Computed values

compound  symmetry  functional  result
Ba3SiO  I4/mcm, no. 140  SG4  unit cell volume 588.6 Å³; number of formula units Z 4
Ga2SeS  R3m, no. 160  PBEsol+D3(BJ)  unit cell volume (hexagonal axes, 12 atoms) 261.5 Å³
Mn2FeGe  P4/mmm, no. 123  DFT-r2SCAN  unit cell volume 52.56 Å³; number of atoms in the cell 4; volume per atom 13.14 Å³
Sr9Ti4O17  I4/mmm, no. 139  DFT-r2SCAN  unit cell volume 834.0 Å³; number of atoms in the cell 60
TiRhIr2Al8  P4/mmm, no. 123  DFT-PBEsol  unit cell volume 210.0 Å³; number of atoms in the cell 12
Ti3Au2In  P4/mmm, no. 123  PET-OMat-S (machine-learned potential)  unit cell volume (6 atoms) 106.8 Å³
Pd6Ge2Si  P-62m  DFT-r2SCAN  unit cell volume (Z = 1) 132.2 Å³
ZrTi2AlIn2  I4/mmm  r2SCAN+SOC  unit cell volume (24 atoms) 456.3 Å³; volume per atom 19.01 Å³
Ti2Ir3Ru3  P-3m1, no. 164  DFT (LDA)  unit cell volume (Z = 2) 220.7 Å³; volume per atom 13.80 Å³
LaCo4Al  Cmmm, no. 65  DFT-r2SCAN  unit cell volume 185.9 Å³; number of atoms in the cell 12
Ba2Pd3Si5  Ibam  DFT-r2SCAN  unit cell volume 794.8 Å³; number of formula units Z 4
TlYS2  R-3m, no. 166  DFT-HSE06  unit cell volume (hexagonal axes, 12 atoms) 315.1 Å³